DFT results

crystal, symmetry, functional, HSE06 mean hole effective mass mh* [mₑ]
α-Na2PtO3, C2/c, "HSE06 with spin-orbit coupling where it matters, averaged at 300 K, over all directions", 2.67